First-principles data

At the MACE-MPA-0 (machine-learned potential) level, tetragonal Cu1 Se1 (P42/mmc) shows a cell volume of 84.71 Å³ and a number of atoms in the cell of 4. At the PBE+D3(BJ) level, tetragonal Cd1 O2 Sn1 (P4/nmm) shows a cell volume of 129.9 Å³ and a number of atoms in the cell of 8. At the DFT (PBEsol) level, hexagonal Hf3 In1 (P63/mmc) shows a cell volume (Z = 2) of 168.3 Å³ and a volume per atom of 21.04 Å³. According to PET-OMat-S (machine-learned potential), orthorhombic Nb1 Ti1 (Pmm2) has a cell volume of 141.5 Å³, a number of formula units Z of 4 and a volume per atom of 17.69 Å³. At the r2SCAN+rVV10 level, chalcopyrite BeSnP2 shows a cell volume of 315.8 Å³, a number of formula units Z of 4 and a volume per atom of 19.74 Å³. According to DFT (LDA), monoclinic F2 N2 Zn1 (C2/m) has a cell volume (Z = 2) of 126.1 Å³. At the BLYP level, perovskite CaSnO3 shows a cell volume (20 atoms) of 263.6 Å³ and a volume per atom of 13.18 Å³. At the DFT (PBEsol) level, cubic O3 Ti1 V1 (Pm-3m) (remark: not the ground state) shows a cell volume of 54.57 Å³ and a number of atoms in the cell of 5. According to DFT (PBE), CrB-type MnB has a cell volume (Z = 4) of 66.51 Å³. According to revTPSS, CaPd2Ga (Pnma) has a cell volume (Z = 4) of 290.9 Å³. According to DFT (PBEsol), Mg4Rh3Au (Im-3m) has a cell volume of 241.7 Å³ and a number of formula units Z of 2. At the DFT (PBE) level, trigonal Cu2 Pt1 (P-3m1) shows a cell volume (3 atoms) of 40.32 Å³ and a volume per atom of 13.44 Å³. According to DFT (r2SCAN), A15 V3Ge (Pm-3n) has a cell volume (Z = 2) of 106.2 Å³. According to DFT (r2SCAN), orthorhombic Au5 Cu1 (Cmmm) has a cell volume of 199.4 Å³, a number of formula units Z of 2 and a volume per atom of 16.62 Å³. According to DFT (PBEsol), orthorhombic Cs3 F1 H2 (Fmmm) has a cell volume (24 atoms) of 689.6 Å³ and a volume per atom of 28.73 Å³. According to DFT (r2SCAN), monoclinic VPO4·H2O (C2/c) has a cell volume (36 atoms) of 349.6 Å³. At the PET-OMAD-S (machine-learned potential) level, orthorhombic Cu1 Pt2 Zn1 (Pmmm) shows a cell volume (4 atoms) of 54.31 Å³ and a volume per atom of 13.58 Å³. At the DFT (r2SCAN) level, Ni2In-type MnCoSi (P63/mmc) shows a cell volume of 69.60 Å³, a number of formula units Z of 2 and a volume per atom of 11.60 Å³. According to HSEsol, Cs16Hg7ZnI8Br24 (Cm) has a cell volume of 4750 Å³ and a number of atoms in the cell of 112. At the r2SCAN+U level, orthorhombic Na1 Ni2 O4 (Imma) shows a cell volume of 289.8 Å³ and a number of formula units Z of 4. According to DFT (r2SCAN), trigonal C12 Hf6 K1 O6 Rb1 Ti9 (P312) has a cell volume (Z = 1) of 429.4 Å³ and a volume per atom of 12.27 Å³. At the DFT (r2SCAN) level, rhombohedral Cs1 S8 Sn4 (R-3m) shows a cell volume (hexagonal axes) of 1266 Å³ and a number of atoms in the cell of 39. At the DFT (PBEsol) level, orthorhombic Ca1 Cu1 (Cmcm) shows a cell volume of 182.1 Å³ and a number of atoms in the cell of 8. At the DFT (PBE) level, In2AlPAs2 (I-4m2) shows a cell volume (12 atoms) of 315.8 Å³ and a volume per atom of 26.32 Å³. At the PET-OMat-S (machine-learned potential) level, trigonal Al1 In1 N1 Sb1 (P3m1) shows a cell volume of 88.89 Å³ and a number of atoms in the cell of 4. According to r2SCAN+D3(BJ), RuOI2 (Immm) has a cell volume (8 atoms) of 195.4 Å³. At the PBE+U level, tetragonal Ag1 Nb1 Ni1 O4 (P4322) shows a cell volume (28 atoms) of 361.2 Å³. According to DFT (r2SCAN), trigonal ordered AlAs0.25Sb0.75 (P3m1) has a cell volume (8 atoms) of 222.6 Å³ and a volume per atom of 27.83 Å³. At the r2SCAN+rVV10 level, orthorhombic Cd1 Cl3 H4 N1 (Pnma) shows a cell volume of 523.1 Å³, a number of formula units Z of 4 and a volume per atom of 14.53 Å³. According to r2SCAN+rVV10, trigonal As1 Ca2 I2 Rb1 (P-3m1) has a cell volume (6 atoms) of 209.2 Å³. At the DFT (r2SCAN) level, monoclinic Ir5 Ti6 Zn1 (C2/m) shows a cell volume of 358.6 Å³ and a number of formula units Z of 2. According to r2SCAN+U+rVV10, orthorhombic Ba4 Fe1 O5 (Pmmm) has a cell volume of 377.0 Å³ and a number of atoms in the cell of 20.